Calculated properties

formula  symmetry  case  theory  remark  result
La2PtBiSb  P-6m2  -  r2SCAN+D4  -  crystallographic density D_x 8.86 g/cc; ΔE vs. competing phases 59 meV per atom; DOS at E_F 0.01 per eV per atom
triclinic CaNbO4  P-1, triclinic  (1 1 0) facet, O-terminated, with O and CaNb beneath, from the bulk band edges  HSE06  -  surface EA 2.52 eV
tetragonal Ca4AsTe2Cl  I4/mmm, tetragonal  -  PBEsol  -  stiffness matrix element C13 17.38 GPa; stiffness matrix element C33 56.28 GPa; stiffness matrix element C44 17.78 GPa; ν_VRH 0.242; isotropic aggregate V_P 4.283 km/s; v_t (polycrystal) 2.497 km/s
MgSc4Zr  P4/mmm  -  rev-vdW-DF2  -  D(E) averaged from about 0.4 eV below to about 0.4 eV above E_F 1.479 states/eV per atom
monoclinic CuTe2I  P21/c, monoclinic  (1 0 -2) facet, CuI-terminated, with Te beneath, from the bulk band edges  r2SCAN+rVV10  -  surface EA 4.72 eV
orthorhombic La6ScZn5  Cmmm, orthorhombic  -  r2SCAN  -  width of the photon-energy range with hyperbolic dispersion 0.00 eV; mean interband ε″ (800–2500 nm) 45
orthorhombic MgZnSe2  Pmn21, orthorhombic  V_{Zn} center  r2SCAN+rVV10 with HSE06 band edges  -  ZPL of the conduction-band-to-defect transition (initial charge state -1) 1.41 eV; relaxation energy for electron capture in charge state -1 0.51 eV; average phonon energy for electron capture in charge state -1 22 meV; lower bound on the HR factor for electron capture at charge -1 23.1; classical barrier for nonradiative electron capture in the -1 charge state 0.39 eV; peak emission energy E_em for electron capture at charge -1 (if radiative) 0.90 eV
ZrMoAl6  P4/mmm  -  r2SCAN  -  unscreened Drude plasma frequency ħω_p 2.55 eV; lowest principal unscreened plasma frequency 2.44 eV; energy of the lowest plasmon mode 17.35 eV; solar energy absorption of an opaque layer 48 %; visible transmittance T_vis at a film thickness of 10 nm 21 %; width of the photon-energy range with hyperbolic dispersion 0.00 eV
Sr8PdPt2  C2/m  -  r2SCAN  -  elastic stiffness constant C11 44.0 GPa; elastic stiffness constant C12 21.0 GPa; elastic stiffness constant C13 16.3 GPa; elastic stiffness constant C22 39.1 GPa; elastic stiffness constant C23 13.8 GPa; elastic stiffness constant C33 36.2 GPa
cubic PrBe13  Fm-3c, cubic  -  r2SCAN  -  ω_p 4.12 eV; rms band velocity at the Fermi level 5.93 ×10⁵ m/s; product of electrical resistivity ρ and carrier mean free path λ 18.4 ×10⁻¹⁶ Ω m²
orthorhombic KCuPu2Te4  Cmcm, orthorhombic  -  r2SCAN+rVV10  -  mean Bader atomic volume of potassium 22.0 Å³; mean Bader atomic volume of copper 16.4 Å³; mean Bader atomic volume of plutonium 23.0 Å³; mean Bader atomic volume of tellurium 43.3 Å³
rhombohedral Y8Pt3AsTe4  R-3m, rhombohedral  -  r2SCAN+rVV10  -  λ at the reflectance dip 690 nm; dip reflectance 17 %
monoclinic Lu4PAsBiSb  P2/m, monoclinic  -  MACE-MPA-0 (machine-learned potential)  -  softest optical mode frequency at q = 0 (negative if unstable) 48.43 cm-1
tetragonal TiV2W  P4/mmm, tetragonal  -  r2SCAN  -  3d-projected electron count per Ti site in the occupied bands 2.9; mean energy of the filled titanium 3d states measured from the Fermi level -1.52 eV; 3d-projected electron count per V site in the occupied bands 3.9; mean energy of the filled vanadium 3d states measured from the Fermi level -1.44 eV; 5d-projected electron count per W site in the occupied bands 5.1; mean energy of the filled tungsten 5d states measured from the Fermi level -2.05 eV
TiPtSi  P-62m  -  PET-OMAD-S (machine-learned potential)  -  average volume per atom 14.6 Å³ per atom
rhombohedral Rb4TlH5  R-3m, rhombohedral  -  HSEsol  -  theoretical lowest direct band-gap energy E_dir 2.380 eV
orthorhombic Mg2Al4Si5O18  Cccm, orthorhombic  H_{i} center, under the most favorable growth conditions for the defect  r2SCAN with HSE06 band edges  -  E_form (E_F at midgap) 1.46 eV
orthorhombic Mn13Fe3  Amm2, orthorhombic  -  r2SCAN  -  minimum Fe–Fe interatomic distance 2.42 Å; closest Mn–Fe contact distance 2.54 Å; minimum Mn–Mn interatomic distance 2.60 Å
tetragonal InTiIrO6  P42nm, tetragonal  -  r2SCAN  -  abs(C_Q) for Ti 19.8 MHz; highest NQR transition frequency for Ti 4.13 MHz
P-3m1 NiTe2(0001) on Pm-3m PrMg(110)  -  -  r2SCAN+rVV10  -  ideal work of separation (W_sep) 1.90 J/m^2; minimum interfacial distance 2.82 Å; work function difference (NiTe2 minus PrMg) 1.26 eV
monoclinic Zr4S5Se3  Pm, monoclinic  -  vdW-DF-C09  -  theoretical energy gap 0.58 eV
Rb3UI2Cl6  C2/m  -  r2SCAN+U shifted to the HSE06 gap  -  theoretical blueshift of the absorption onset from the bandgap 0.04 eV; photon energy at which the direct absorption coefficient reaches 10 μm⁻¹ 1.83 eV; direct contribution to the absorption coefficient at 589 nm 13 per μm; photovoltaic efficiency limit of a 0.5 μm film from direct optical transitions 26.4 %
hexagonal KPuO2(CO3)  P63/mmc, hexagonal  -  r2SCAN and HSE06  -  ε_inf 2.80; ionic part of the relative permittivity 3.37; refractive index 1.67; n_max − n_min 0.035; reflectance in the transparent region below the gap 0.063; high-frequency polarizability α_∞ 9.99 Å³ per formula unit
a-Si0.67La0.19Ti0.14O1.905  -  -  r2SCAN+rVV10  a learned potential made the glass; this method failed its lab check; its conductivities tend to be low  AF thermal conductivity at 600 K 0.841 W/m-K